Calculated properties

1. Al4GeS7 [Pmn21, #31]: r²SCANh magnetic moment 0.00 μB per formula unit